Cu2Ac2O5 in Pbam, temperature: 300; Boltzmann equation in r2SCAN+U (remark: without scattering by spins); mean phonon thermal conductivity κph at 300 K calculated using r2SCAN with a Hubbard U correction: 3.15 W m⁻¹ K⁻¹; κ_lat along the lowest-conductivity axis (T = 300 K, BTE, r²SCAN+U): 2.53 W m⁻¹ K⁻¹; r2SCAN+U Boltzmann-transport phonon thermal conductivity anisotropy factor (highest/lowest direction) at T = 300 K: 1.72